Within r2SCAN + spin-orbit coupling, orthorhombic osmium diboride (remark: The undoped crystal's own electrons and holes change the coefficient by 10 μV/K or more up to 10²¹ per cm³ at 300 K, up to 10²¹ at 600 K and up to 10²¹ at 900 K, and the second set's often at heavier doping and lower temperature too. Those values, of which some even have their sign reversed, hang on the overlap, and on giving electrons and holes the same relaxation time. r2SCAN can close a real gap. HSE06 gives these bands no gap) is found to have a Seebeck coefficient at zero doping and 300 K with 1/τ(E) ∝ DOS(E) of 3 uV/K, a Seebeck coefficient at zero doping and 600 K with 1/τ(E) ∝ DOS(E) of 7 uV/K and a Seebeck coefficient at zero doping and 900 K with 1/τ(E) ∝ DOS(E) of 11 uV/K.
ordered Ga0.2In0.8N (I-4m2) was studied in PBEsol, where its B0 equals 144 GPa.
P-type transport in DyNaSe2 (R-3m) was studied in r2SCAN + spin-orbit coupling, where its peak τ-scaled power factor σS²/τ at room temperature equals 6.8 ×10¹⁰ W/(m K² s), its peak τ-scaled power factor σS²/τ at 600 K equals 19 ×10¹⁰ W/(m K² s) and its peak τ-scaled power factor σS²/τ at 900 K equals 33 ×10¹⁰ W/(m K² s).
PbZr2HfO8 (I-42m) (under an applied pressure of 5 GPa) was studied in PBEsol, where its lowest Γ-point phonon frequency excluding acoustic modes (imaginary reported as negative) equals 62.98 1/cm, its average high-frequency dielectric constant equals 6.045, its directionally averaged long-wavelength refractive index equals 2.459 and its optical anisotropy Δn (ne − no) equals -0.151.